Ca4Bi2Te [#122] by r2SCAN+rVV10 → electron effective mass 1.50 m_e
Sr2Pb2CuFeO6 [#26] by r2SCAN+U → electron effective mass 0.85 m_e
Li2MgHfSe4 [#10] by r²SCAN → electron effective mass 0.49 m_e
Bi2Te3 [P-3m1], +2% biaxial strain in the (0001) plane, other dimensions held by HSE06+D3 → electron effective mass 0.13 m_e [experiment: unstrained Bi2Te3 (tetradymite, R-3m): electron mass 0.58 m_e (density-of-states)]
stannite Cu2HgSnSe4 by HSE06+SOC → electron effective mass 0.05 m_e
C12H24Br2N6S3Zn [R3] by r2SCAN+rVV10 → electron effective mass 6.30 m_e
Ba3MgRu2O9 [#164] by r²SCAN → electron effective mass 2.40 m_e
Tl2Pd2O7 [Fd-3m] by r²SCAN → electron effective mass 0.54 m_e